Calculated properties

Crystal, Space group, System, Method, Remark, Result
SrSiN2, "P21/c, No. 14", "Si-on-N antisite defect (Si_{N}), site 4e at 0.28 0.73 0.12", r2SCAN with HSE06 band edges, further charges may be stable, transition level above valence band (0/-1) 1.86 eV; transition level below conduction band (0/-1) 2.21 eV
Ba2SiSe4, "P21/m, No. 11", interstitial Si (Si_{i}), DD-RSH-CAM, -, transition level above valence band (+4/+2) 0.46 eV; transition level below conduction band (+4/+2) 3.36 eV; transition level above valence band (+2/0) 1.86 eV; transition level below conduction band (+2/0) 1.96 eV; transition level above valence band (0/-1) 2.25 eV; transition level below conduction band (0/-1) 1.57 eV
Sr9Cu2Zn4O14, "C2/m, No. 12", Cu vacancy (V_{Cu}), DD-RSH-CAM, -, transition level above valence band (+1/0) 1.52 eV; transition level below conduction band (+1/0) 3.27 eV; transition level above valence band (0/-1) 2.06 eV; transition level below conduction band (0/-1) 2.73 eV
IrAs3, Im-3, Ir vacancy, r2SCAN with HSE06 band edges, further charges may be stable, transition level above valence band (-2/-3) 0.17 eV; transition level below conduction band (-2/-3) 0.58 eV
Rb2Sb2Se3S, "P1, No. 1", H in an interstitial position (H_{i}), HSE06 hybrid DFT, -, transition level above valence band (+1/-1) 1.35 eV; transition level below conduction band (+1/-1) 0.79 eV
GeSiS4, "I-4, No. 82", Ge-on-Si antisite defect (Ge_{Si}), r2SCAN with HSE06 band edges, further charges may be stable, transition level above valence band (+1/0) 0.07 eV; transition level below conduction band (+1/0) 3.50 eV
Na2PtH6, "Fm-3m, No. 225", Pt vacancy (V_{Pt}), HSE06 hybrid DFT, further charges may be stable, transition level above valence band (+2/0) 3.48 eV; transition level below conduction band (+2/0) 1.12 eV
1T-ZrS2, "P-3m1, No. 164", N at the S position (N_{S}), HSE06 hybrid DFT, further charges may be stable, transition level above valence band (+1/-1) 0.06 eV; transition level below conduction band (+1/-1) 1.62 eV
KAsF6, "R-3m, No. 166", F vacancy (V_{F}), HSE06 hybrid DFT, -, transition level above valence band (+1/0) 4.29 eV; transition level below conduction band (+1/0) 3.67 eV; transition level above valence band (0/-1) 5.54 eV; transition level below conduction band (0/-1) 2.42 eV
Zn4TeSe3, "P-43m, No. 215", Te vacancy (V_{Te}), r2SCAN+rVV10 with HSE06 band edges, further charges may be stable, transition level above valence band (+2/0) 1.00 eV; transition level below conduction band (+2/0) 1.13 eV; transition level above valence band (0/-2) 1.90 eV; transition level below conduction band (0/-2) 0.23 eV
Ba4Sn3O10, "I4/mmm, No. 139", interstitial Ba (Ba_{i}), HSE06 hybrid DFT, further charges may be stable, transition level above valence band (+2/+1) 3.06 eV; transition level below conduction band (+2/+1) 0.06 eV; transition level above valence band (+1/0) 3.11 eV; transition level below conduction band (+1/0) 0.01 eV
m-HfO2, -, Sc–Mg complex (Sc_{Hf}–Mg_{Hf}), PBE0, -, transition level above valence band (0/-1) 1.37 eV; transition level above valence band (-1/-3) 2.03 eV
alpha-quartz SiO2, -, P–As complex (P_{Si}–As_{Si}), r2SCAN meta-GGA, the host may rearrange around As_Si–P_Si(0); the host may rearrange around As_Si–P_Si(-2), transition level above valence band (0/-2) 5.95 eV
scheelite-type YVO4, I41/a, Mg on Y's site, DD-RSH-CAM, further charges may be stable, transition level above valence band (0/-1) 1.59 eV; transition level below conduction band (0/-1) 4.12 eV
monoclinic ZrO2, "P21/c, No. 14", C–Al complex (C_{O}–Al_{Zr}), HSE06 hybrid DFT, -, transition level above valence band (+3/+2) 3.13 eV; transition level below conduction band (+3/+2) 2.08 eV; transition level above valence band (+2/+1) 3.29 eV; transition level below conduction band (+2/+1) 1.92 eV; transition level above valence band (+1/-3) 3.61 eV; transition level below conduction band (+1/-3) 1.60 eV
La4N2Se3, "C2/c, No. 15", interstitial N (N_{i}), DD-RSH-CAM, further charges may be stable, transition level above valence band (-1/-3) 2.51 eV; transition level below conduction band (-1/-3) 0.09 eV
CaLaAgTe3, "P21/m, No. 11", Ag vacancy (V_{Ag}), HSE06 hybrid DFT, -, transition level above valence band (0/-1) 0.03 eV; transition level below conduction band (0/-1) 1.22 eV
Sr2SnO4, "Cmce, No. 64", interstitial Sn (Sn_{i}), HSE06 hybrid DFT, further charges may be stable, transition level above valence band (+4/+2) 2.45 eV; transition level below conduction band (+4/+2) 2.15 eV; transition level above valence band (+2/0) 3.51 eV; transition level below conduction band (+2/0) 1.10 eV
"glassy O-Al-Si (25 at.% Al and 12.5 at.% Si, balance O)", -, "F in an interstitial position (F_{i}), mean over sites", r2SCAN meta-GGA, the same calculation in HSE06 failed its lab check; a learned potential made the glass, transition level above valence band (0/-1) 0.38 eV
russellite Bi2WO6, -, interstitial Bi (Bi_{i}), DD-RSH-CAM, -, transition level above valence band (+5/+3) 1.55 eV; transition level below conduction band (+5/+3) 2.40 eV; transition level above valence band (+3/+1) 3.10 eV; transition level below conduction band (+3/+1) 0.85 eV
Ca2Al2Hf2O9, "Pbcn, No. 60", Hf-on-Ca antisite defect (Hf_{Ca}), r2SCAN with HSE06 band edges, -, transition level above valence band (+2/+1) 5.33 eV; transition level below conduction band (+2/+1) 1.51 eV; transition level above valence band (+1/0) 5.62 eV; transition level below conduction band (+1/0) 1.22 eV; transition level above valence band (0/-1) 5.72 eV; transition level below conduction band (0/-1) 1.12 eV
Zn4Se3S, "R3m, No. 160", "F at the Se position (F_{Se}), site 3a at 0 0 0.81", r2SCAN with HSE06 band edges, -, transition level above valence band (+1/-1) 1.90 eV; transition level below conduction band (+1/-1) 0.57 eV
C5H5AgClN3O3, "P21212, No. 18", "F at the O position (F_{O}), site 4c at 0.13 0.4 0.53", DD-RSH-CAM, -, transition level above valence band (+1/0) 1.29 eV; transition level below conduction band (+1/0) 4.26 eV; transition level above valence band (0/-1) 1.92 eV; transition level below conduction band (0/-1) 3.63 eV
rhombohedral BiAlO3, R3c, F on O's site, HSE06 hybrid DFT, further charges may be stable, transition level above valence band (+1/0) 4.14 eV; transition level below conduction band (+1/0) 0.00 eV